Calculated properties

DFT-PBEsol predicts that MgPd2Ga [P4/mmm] has an elastic stiffness coefficient c13 of 128.6 GPa, an elastic stiffness coefficient c33 of 148.0 GPa, an elastic stiffness coefficient c44 of 70.69 GPa, a Poisson's ratio νH in the Hill approximation of 0.368, a polycrystalline longitudinal sound velocity of 4.671 km s⁻¹ and an isotropic aggregate VS of 2.134 km s⁻¹.
DFT (LDA) predicts that PbSiCSn [R3m] has an elastic stiffness coefficient c13 of 22.93 GPa, an elastic stiffness coefficient c33 of 106.7 GPa, an elastic stiffness coefficient c44 of 2.60 GPa and a Poisson's ratio νH in the Hill approximation of 0.388.
DFT-HSE06 gives Be1 Ca3 N2 O1 [P4/mmm] an elastic stiffness coefficient c13 of 50.26 GPa, an elastic stiffness coefficient c33 of 223.3 GPa, an elastic stiffness coefficient c44 of 27.00 GPa, a Poisson's ratio νH in the Hill approximation of 0.284, a polycrystalline longitudinal sound velocity of 7.538 km s⁻¹ and an isotropic aggregate VS of 4.136 km s⁻¹.
DFT-PBEsol predicts that B2 Hf1 O6 Pb1 [R-3] has an elastic stiffness coefficient c13 of 82.77 GPa, an elastic stiffness coefficient c33 of 108.5 GPa, an elastic stiffness coefficient c44 of 35.79 GPa, a Poisson's ratio νH in the Hill approximation of 0.317, a polycrystalline longitudinal sound velocity of 5.086 km s⁻¹ and an isotropic aggregate VS of 2.631 km s⁻¹.